When monoclinic Nb6C5 (C2/m) is calculated with r2SCAN with the coupling to phonons, the r2SCAN Sommerfeld coefficient is 14.60 mJ/(mol K²).

We ran HSE06 on Na3 Ni2 O6 Sn1 (No. 2) and found that its maximum absolute site-projected moment within Ni spheres is 1.70 μB and its maximum absolute site-projected moment within O spheres is 0.13 μB.

When Au1 Ca1 Y2 Zn2 (No. 107) is calculated with PBEsol, the volume is 22.5 Å^3/atom.

We ran r2SCAN on Mn1 N3 Sr3 (No. 63) (T = 600 K) and found that its lattice thermal conductivity is 2.0 W/(m K), its lattice thermal conductivity κl in the absence of isotopic disorder is 2.0 W/(m K), its κL at 100 nm grain size is 1.6 W/(m K), its thermal diffusivity due to phonons is 0.92 mm²/s, its constant-volume heat capacity is 2.20 MJ/(m³ K) and its heat-capacity-weighted anharmonic phonon linewidth as a percentage of frequency is 5.3.